Computed values

Crystal; Space group; Method; Result
Ni2MgYGe2; P-3m1; DFT-r2SCAN; "plasma frequency 5.21 eV; √⟨v_F²⟩ 5.91 ×10⁵ m/s; λ × ρ0 10.9 ×10⁻¹⁶ Ω m²; smallest intraband plasma frequency 3.97 eV; largest principal value of ωp 5.73 eV; ρλ along the most favorable axis 9.15 ×10⁻¹⁶ Ω m²"
Pd5LaCaAs2; P4/mmm; DFT-r2SCAN; "plasma frequency 3.49 eV; √⟨v_F²⟩ 6.29 ×10⁵ m/s; λ × ρ0 26.5 ×10⁻¹⁶ Ω m²; smallest intraband plasma frequency 2.71 eV; largest principal value of ωp 3.83 eV; ρλ along the most favorable axis 22.5 ×10⁻¹⁶ Ω m²"
TaRu; P4/mmm; DFT-r2SCAN; "plasma frequency 6.92 eV; √⟨v_F²⟩ 5.61 ×10⁵ m/s; λ × ρ0 6.05 ×10⁻¹⁶ Ω m²; smallest intraband plasma frequency 6.72 eV; largest principal value of ωp 7.30 eV; ρλ along the most favorable axis 4.87 ×10⁻¹⁶ Ω m²"
PdHg4; Im-3m; DFT-r2SCAN; "plasma frequency 4.15 eV; √⟨v_F²⟩ 8.61 ×10⁵ m/s; λ × ρ0 25.2 ×10⁻¹⁶ Ω m²"
Co6La12Si; Im-3; DFT-r2SCAN; "plasma frequency 1.81 eV; √⟨v_F²⟩ 2.26 ×10⁵ m/s; λ × ρ0 37.8 ×10⁻¹⁶ Ω m²; current spin polarisation P 13 %"
AgBaS2; P4/mmm; r2SCAN+rVV10; "plasma frequency 3.98 eV; √⟨v_F²⟩ 7.83 ×10⁵ m/s; λ × ρ0 27.2 ×10⁻¹⁶ Ω m²; smallest intraband plasma frequency 0.38 eV; largest principal value of ωp 4.87 eV; ρλ along the most favorable axis 18.3 ×10⁻¹⁶ Ω m²"
RuFe5V6; Immm; DFT-r2SCAN; "plasma frequency 3.83 eV; √⟨v_F²⟩ 2.71 ×10⁵ m/s; λ × ρ0 9.79 ×10⁻¹⁶ Ω m²; smallest intraband plasma frequency 3.38 eV; largest principal value of ωp 4.20 eV; ρλ along the most favorable axis 8.22 ×10⁻¹⁶ Ω m²"
MgMn3Fe3P4; P-6m2; DFT-r2SCAN; "plasma frequency 2.09 eV; √⟨v_F²⟩ 2.62 ×10⁵ m/s; λ × ρ0 34.9 ×10⁻¹⁶ Ω m²; smallest intraband plasma frequency 1.89 eV; largest principal value of ωp 2.45 eV; ρλ along the most favorable axis 25.4 ×10⁻¹⁶ Ω m²"
Au2Pd3Mn; Cmmm; DFT-r2SCAN; "plasma frequency 5.46 eV; √⟨v_F²⟩ 7.34 ×10⁵ m/s; λ × ρ0 13.6 ×10⁻¹⁶ Ω m²; smallest intraband plasma frequency 5.20 eV; largest principal value of ωp 5.73 eV; ρλ along the most favorable axis 12.2 ×10⁻¹⁶ Ω m²"
Hf3TiRu4; Pmmm; DFT-r2SCAN; "plasma frequency 4.32 eV; √⟨v_F²⟩ 7.72 ×10⁵ m/s; λ × ρ0 20.6 ×10⁻¹⁶ Ω m²; smallest intraband plasma frequency 4.25 eV; largest principal value of ωp 4.40 eV; ρλ along the most favorable axis 20.0 ×10⁻¹⁶ Ω m²"
Al2IrCa; Pnma; DFT-r2SCAN; "plasma frequency 1.65 eV; √⟨v_F²⟩ 3.07 ×10⁵ m/s; λ × ρ0 61.8 ×10⁻¹⁶ Ω m²; smallest intraband plasma frequency 1.21 eV; largest principal value of ωp 2.02 eV; ρλ along the most favorable axis 44.6 ×10⁻¹⁶ Ω m²"
Al2InIr2NiTi3; Amm2; DFT-r2SCAN; "plasma frequency 1.39 eV; √⟨v_F²⟩ 2.48 ×10⁵ m/s; λ × ρ0 65.5 ×10⁻¹⁶ Ω m²; smallest intraband plasma frequency 0.80 eV; largest principal value of ωp 2.08 eV; ρλ along the most favorable axis 31.2 ×10⁻¹⁶ Ω m²"